First-principles data

Q: What does r²SCAN+rVV10 give for Pb2SeTe (space group Pmn21)?
A: The unit-cell volume is 255.6 Å³, the number of atoms in the cell is 8 and the volume per atom is 31.95 Å³.

Task: estimate the r2SCAN result for AuBa5Ga5 (space group P-6m2, #187).
Answer: cell volume V (11 atoms) 335.5 Å³

Task: estimate the PBE result for NdCuZnP2 (space group P3m1).
Answer: unit cell volume 94.55 Å³ and number of formula units Z 1

Q: What does non-SCC DFTB (tight binding) give for alpha-cristobalite silicon dioxide (space group P41212, #92)?
A: The unit cell volume is 162.3 Å³, the number of formula units Z is 4 and the volume per atom is 13.52 Å³.

Task: estimate the MACE-MPA-0 (a learned potential that was trained on PBE), at its own relaxed structure and not DFT's result for rock-salt silver(I) bromide.
Answer: volume of the unit cell (8 atoms) 200.2 Å³

Task: estimate the PET-OMAD-S (machine-learned potential) result for AuLi (space group P63/mmc, #194).
Answer: unit cell volume 72.10 Å³ and number of formula units Z 2

Task: estimate the r2SCAN result for Be2Ge2Sc (space group P-3m1, #164).
Answer: volume of the conventional unit cell 79.10 Å³ and number of atoms in the cell 5

Q: What does SevenNet-0 (machine-learned potential) give for Si4TaW (space group Cmmm, #65)?
A: The unit cell volume (Z = 2) is 172.6 Å³.

Task: estimate the AM05 result for A15 SiW3 (space group Pm-3n, #223).
Answer: unit cell volume (Z = 2) 117.2 Å³ and volume per atom 14.65 Å³

Task: estimate the PBE result for cubic indium(III) phosphide (space group F-43m, #216).
Answer: unit cell volume (8 atoms) 210.6 Å³

Task: estimate the MACE-MPA-0 (machine-learned potential) result for pyrochlore Lu2V2O7 (space group Fd-3m).
Answer: unit cell volume (Z = 8) 991.7 Å³ and volume per atom 11.27 Å³

Q: What does PBEsol give for LaAuZnSb2 (space group P3m1)?
A: The cell volume is 134.2 Å³ and the number of formula units Z is 1.

Task: estimate the PBEsol result for LiSrAl3N4 (space group P-1).
Answer: volume of the conventional unit cell 412.2 Å³, number of formula units Z 4 and volume per atom 11.45 Å³

Q: What does MACE-MPA-0 (machine-learned potential) give for CrCo5 (space group Cm)?
A: The unit cell volume is 129.3 Å³ and the number of atoms in the cell is 12.

Q: What does SevenNet-0 (machine-learned potential) give for IrAl3 (space group Pm-3n)?
A: The cell volume V is 117.2 Å³ and the number of atoms in the cell is 8.

Q: What does PET-MAD-S 1.6 (machine-learned potential) give for Al3S4 (space group Fd-3m, #227)?
A: The volume of the unit cell (Z = 8) is 1019 Å³ and the volume per atom is 18.20 Å³.

Q: What does EAM (force field) give for FePt2Au3 (space group Cm)?
A: The conventional cell volume is 182.4 Å³ and the number of atoms in the cell is 12.

Q: What does PET-OMat-S (machine-learned potential) give for Al2Sb2ScV (space group F222, #22)?
A: The unit-cell volume is 468.9 Å³, the number of formula units Z is 4 and the volume per atom is 19.54 Å³.

Task: estimate the PBE+D3(BJ) result for 4H-niobium diselenide.
Answer: volume of the unit cell 248.7 Å³ and number of formula units Z 4

Task: estimate the r2SCAN result for body-centered tetragonal protactinium.
Answer: unit cell volume (2 atoms) 48.96 Å³

Q: What does PBEsol give for aluminium arsenate (space group C2221, #20)?
A: The volume of the conventional unit cell is 371.3 Å³ and the number of formula units Z is 4.

Task: estimate the HSE06 result for CsNa3S2 (space group P-4m2).
Answer: cell volume 176.0 Å³, number of formula units Z 1 and volume per atom 29.33 Å³

Task: estimate the r2SCAN result for C5GdHfTa3 (space group Cm, #8).
Answer: cell volume V (20 atoms) 244.4 Å³

Q: What does r2SCAN give for IrLaO5 (space group P-1, #2)?
A: The unit-cell volume (14 atoms) is 206.4 Å³ and the volume per atom is 14.74 Å³.

Q: What does Tersoff (force field) give for 51R-silicon carbide?
A: The unit-cell volume (hexagonal axes, 102 atoms) is 1029 Å³.

Task: estimate the PET-OMat-S (machine-learned potential) result for Hg4Zn2Se5Te (space group P3m1).
Answer: unit cell volume (12 atoms) 352.5 Å³

Q: What does PBEsol give for manganese(II) titanate-I?
A: The unit cell volume (hexagonal axes) is 317.0 Å³ and the number of formula units Z is 6.

Q: What does r²SCAN+rVV10 give for BPd5 (space group I4/mmm, #139)?
A: The unit-cell volume (Z = 2) is 166.5 Å³.

Task: estimate the r²SCAN+rVV10 result for I6K3LiRb2 (space group C2/m, #12).
Answer: cell volume 1013 Å³ and number of formula units Z 2

Q: What does PBEsol give for La2Ga2TeSe3 (space group Pm)?
A: The unit cell volume is 198.9 Å³ and the number of formula units Z is 1.

Q: What does vdW-DF-cx give for Mo3Se8W (space group P-6m2, #187)?
A: The volume of the conventional unit cell is 241.4 Å³ and the number of formula units Z is 1.

Task: estimate the LAK result for AlO6Pb2Ta (space group P4/mmm, #123).
Answer: unit-cell volume (Z = 1) 124.6 Å³